Task: estimate the r2SCAN result for La4MgIn2 in R-3m.
Answer: average Bader volume per La atom 30.9 Å3, average Bader volume per Mg atom 20.8 Å3 and average Bader volume per In atom 45.0 Å3